When melt-quenched amorphous germanium-tellurium-selenium (22 at.% Ge, 46 at.% Te and 32 at.% Se) is calculated with r²SCAN+rVV10 (remark: a learned potential made the glass; this method failed its lab check; its conductivities tend to be low), the κ_AF(300 K) is 0.127 W m⁻¹ K⁻¹ and the 300 K thermal diffusivity is 0.106 mm²/s.
We ran r²SCAN+rVV10 on melt-quenched amorphous germanium-antimony-tellurium-selenium (27 at.% Ge, 10 at.% Sb, 29 at.% Te and 34 at.% Se) (remark: a learned potential made the glass; this method failed its lab check; its conductivities tend to be low) and found that its κ_AF(300 K) is 0.140 W m⁻¹ K⁻¹ and its 300 K thermal diffusivity is 0.112 mm²/s.
When amorphous C91H9 at 2.276 g/cm³ is calculated with r²SCAN+rVV10 (remark: a learned potential made the glass; this method failed its lab check; its conductivities tend to be low), the κ_AF(300 K) is 1.58 W m⁻¹ K⁻¹ and the 300 K thermal diffusivity is 0.882 mm²/s.
When melt-quenched amorphous Hf19.6Al8.4Ta5.7O66.2 is calculated with r²SCAN+rVV10 (remark: a learned potential made the glass; this method failed its lab check; its conductivities tend to be low), the κ_AF(300 K) is 0.816 W m⁻¹ K⁻¹ and the 300 K thermal diffusivity is 0.325 mm²/s.
When melt-quenched amorphous SiB0.099 (ρ = 2.336 g/cm³) is calculated with r²SCAN+rVV10 (remark: a learned potential made the glass; this method failed its lab check; its conductivities tend to be low), the κ_AF(300 K) is 0.798 W m⁻¹ K⁻¹ and the 300 K thermal diffusivity is 0.457 mm²/s.
When melt-quenched amorphous B0.421C0.579:H (5 at.% H, ρ = 2.944 g/cm³) is calculated with r²SCAN+rVV10 (remark: a learned potential made the glass; the glass is under strong stress; this method failed its lab check; its conductivities tend to be low), the κ_AF(300 K) is 2.00 W m⁻¹ K⁻¹ and the 300 K thermal diffusivity is 0.807 mm²/s.
When melt-quenched amorphous Zn26.5Ge10.2W4.1O59.2 is calculated with r²SCAN+rVV10 (remark: a learned potential made the glass; this method failed its lab check; its conductivities tend to be low), the κ_AF(300 K) is 0.646 W m⁻¹ K⁻¹ and the 300 K thermal diffusivity is 0.263 mm²/s.
We ran r²SCAN+rVV10 on amorphous As31Ge16Se53 (remark: a learned potential made the glass; this method failed its lab check; its conductivities tend to be low) and found that its κ_AF(300 K) is 0.147 W m⁻¹ K⁻¹ and its 300 K thermal diffusivity is 0.110 mm²/s.